Computed values

AgAlSiS₄ [I4̄]
functional: DFT-LDA
unit cell volume (14 atoms): 277.3 Å³

Sr₂ZrSnO₆ [P2₁/c]
functional: SevenNet-l3i5+D3(BJ) (machine-learned potential)
unit cell volume (Z = 2): 276.0 Å³

SrPbHf₂O₆ [Imm2]
functional: r2SCAN meta-GGA
unit cell volume (Z = 2): 276.1 Å³

La₃BiO₆ [R3̄]
functional: r2SCAN meta-GGA
unit cell volume (hexagonal axes, 60 atoms): 1088 Å³

Al₂S₃ [R3̄c]
functional: HSE06 hybrid DFT
unit cell volume (hexagonal axes): 513.9 Å³
number of atoms in the cell: 30
volume per atom: 17.13 Å³

La4C5 [Pbam]
functional: r2SCAN meta-GGA
unit cell volume (18 atoms): 357.1 Å³

Cd₂HgS₃ [I4/mmm]
functional: SevenNet-l3i5 (machine-learned potential)
unit cell volume (12 atoms): 254.1 Å³

VP2O7 [P21]
functional: r²SCAN+U
unit cell volume: 251.6 Å³
number of atoms in the cell: 20
volume per atom: 12.58 Å³

Nb₅Cd [Cmmm]
functional: optB88-vdW
unit cell volume: 223.4 Å³
number of atoms in the cell: 12
volume per atom: 18.62 Å³

MgPb3SnS5 [R3m]
functional: PET-OMAD-S (machine-learned potential)
unit cell volume (hexagonal axes): 707.3 Å³
number of formula units Z: 3

CeCmO4 [R-3m]
functional: r2SCAN meta-GGA
unit cell volume (hexagonal axes): 239.2 Å³
number of atoms in the cell: 18

PbCN₂ [P6₃/mmc]
functional: CHGNet 0.3.0 (machine-learned potential)
unit cell volume: 145.1 Å³
number of atoms in the cell: 8

MnRh₂Ga [I4/mmm]
functional: DFT (PBEsol)
unit cell volume: 106.4 Å³
number of formula units Z: 2
volume per atom: 13.31 Å³

Ti2NbCN2 [R-3m]
functional: r2SCAN meta-GGA
unit cell volume (hexagonal axes): 362.2 Å³
number of formula units Z: 6
volume per atom: 10.06 Å³

CdHgZnTe₃ [P3m1]
functional: Stillinger-Weber (force field)
unit cell volume (6 atoms): 191.1 Å³

Fe₂NiSb₂ [P6̄m2]
functional: r2SCAN meta-GGA
unit cell volume (Z = 1): 82.80 Å³

WFe₃Ni₁₂ [P4/mmm]
functional: r2SCAN meta-GGA
unit cell volume: 177.0 Å³
number of atoms in the cell: 16

LaNiAgSi₂ [P4/nmm]
functional: r2SCAN meta-GGA
unit cell volume (10 atoms): 177.6 Å³

La3Cu2 [I4/mmm]
functional: r2SCAN meta-GGA
unit cell volume: 270.8 Å³
number of atoms in the cell: 10
volume per atom: 27.08 Å³

ScGa2AlO6 [R3]
functional: SevenNet-l3i5+D3(BJ) (machine-learned potential)
unit cell volume (hexagonal axes, 30 atoms): 298.2 Å³

Mn₅Ir [Amm2]
functional: r2SCAN meta-GGA
unit cell volume (Z = 2): 170.4 Å³

CsLiZn₂Al₂Te₆ [C222₁]
functional: HSE06+D3
unit cell volume: 1434 Å³
number of formula units Z: 4

Ba₄Si₄C₃ [P2₁]
functional: r2SCAN meta-GGA
unit cell volume (Z = 2): 575.1 Å³

La₂Ni₂Se₅ [Cmc2₁]
functional: r²SCAN+rVV10
unit cell volume (Z = 4): 801.4 Å³
volume per atom: 22.26 Å³